First-principles data

formula; space group; method; remark; direct absorption onset at α = 1 μm⁻¹ [eV]; calculated E_onset − E_g [eV]; direct absorption onset at α = 10 μm⁻¹ [eV]; α at 589 nm (direct transitions only) [per μm]; photovoltaic efficiency limit of a 0.5 μm film from direct optical transitions [%]
Cs2SnBr2F4; I4/mmm; r2SCAN+rVV10 shifted to the HSE06 gap; -; 5.25; 0.40; 5.75; 0.00; 0.0
Li8OBr3Cl3; R-3m; r2SCAN shifted to the HSE06 gap; -; 5.84; 0.29; 7.38; 0.00; 0.0
Cs3Ba2US6; C2/m; r2SCAN+rVV10 shifted to the HSE06 gap; -; 3.36; 0.61; 3.70; 0.00; 2.1
Na4OsH6; R-3c; r2SCAN shifted to the HSE06 gap + SOC; -; 3.46; 0.41; 4.13; 0.00; 1.6
FrCdCmSe3; Cmcm; r2SCAN+rVV10 shifted to the HSE06 gap; -; 2.95; 0.07; 3.37; 0.00; 5.1
Li2MgGeCl6; R3; r2SCAN shifted to the HSE06 gap; -; 4.91; 0.03; 5.00; 0.00; 0.0
LiMnF4; P2_1/c; r2SCAN+U shifted to the HSE06 gap; -; 3.84; 0.10; 4.10; 0.00; 0.2
Na2S2O6; P-31m; r2SCAN shifted to the HSE06 gap; -; 6.53; 0.00; 6.85; 0.00; 0.0
Cs3CdBr5; I4/mcm; r2SCAN+rVV10 shifted to the HSE06 gap; -; 4.44; 0.09; 5.69; 0.00; 0.0
C7H6CuMo2N4O7; P-1; r2SCAN+rVV10 shifted to the HSE06 gap; -; 3.20; 0.22; 3.22; 0.00; 2.0
AcScO3; Imma; r2SCAN shifted to the HSE06 gap; -; 6.00; 0.28; 6.30; 0.00; 0.0
K3ErTm2Se6; C2/m; r2SCAN+rVV10 shifted to the HSE06 gap; 4f levels left out; 3.68; 0.92; 3.76; 0.00; 0.5
C6H16ClN; P31c; r2SCAN+rVV10 shifted to the HSE06 gap; -; 7.35; 0.23; 7.40; 0.00; 0.0
Na4BaO3; Cc; r2SCAN shifted to the HSE06 gap; -; 3.30; 0.30; 4.02; 0.00; 2.5
CsKHgS2; Cmme; r2SCAN+rVV10 shifted to the HSE06 gap; -; 3.70; 0.47; 3.96; 0.00; 0.6
Bi2O(SeO4)2; P-1; r2SCAN shifted to the HSE06 gap; -; 4.60; 0.06; 5.18; 0.00; 0.0